Calculated properties

BaYCuSeS2 (space group Cmcm), electrons by r²SCAN + spin-orbit coupling -> 300 K Seebeck coefficient when doped to 1e+18 carriers per cubic centimeter -456 uV/K, 300 K Seebeck coefficient when doped to 1e+19 carriers per cubic centimeter -262 uV/K, 300 K Seebeck coefficient when doped to 1e+20 carriers per cubic centimeter -97 uV/K, 300 K Seebeck coefficient when doped to 1e+21 carriers per cubic centimeter -23 uV/K
hexagonal KSr(CO$_{3}$)F (space group P-6m2, #187), electrons by r²SCAN + spin-orbit coupling -> max. power factor/τ (T = 300 K) 3.3 ×10¹⁰ W/(m K² s), max. power factor/τ (T = 600 K) 9.2 ×10¹⁰ W/(m K² s), max. power factor/τ (T = 900 K) 17 ×10¹⁰ W/(m K² s)
orthorhombic ordered Ta$_{0.75}$Nb$_{0.25}$Mn (space group Pmmm, #47) by r²SCAN -> ρλ figure of merit along the worst transport axis 16.0 ×10⁻¹⁶ Ω m²
hexagonal U$_{2}$Co$_{3}$Si (space group P6$_{3}$/mmc, #194), biaxial ε$_{∥}$ = +3.6%, (0001) plane by r²SCAN -> DOS within ~0.4 eV of E$_{F}$ 1.005 states/eV per atom, spin polarisation of the electronic states near the Fermi level 23.36 %, maximum local spin moment 1.180 Bohr magnetons
orthorhombic SrCaHgAs$_{2}$ (space group Cmc2$_{1}$, #36) by r²SCAN+rVV10 -> nearest-neighbour Hg–As distance 2.68 Å, nearest-neighbour Ca–As distance 2.93 Å, nearest-neighbour Sr–As distance 3.11 Å
junction between InAs and Al$_{0.8125}$Ga$_{0.1875}$As$_{0.0625}$Sb$_{0.9375}$, coherently strained to (110)-oriented GaSb by HSE06 + spin-orbit coupling -> conduction band offset E$_{c}$(second layer) − E$_{c}$(first layer) 1.426 eV, valence band offset E$_{v}$(first layer) − E$_{v}$(second layer) -0.255 eV, computed energy gap of the first layer 0.253 eV, computed energy gap of the second layer 1.424 eV
orthorhombic Ag$_{2}$SnSeS$_{2}$ (space group Cmc2$_{1}$, #36), fluorine substituting for selenium (FSe), in the growth environment that most promotes this defect by r²SCAN+rVV10 with HSE06 band edges -> defect formation energy E^f for a mid-gap Fermi level 1.41 eV
Ca2Sn3O8 (space group C2/m) by GW (G₀W₀@r²SCAN) -> computed energy band gap 5.0 eV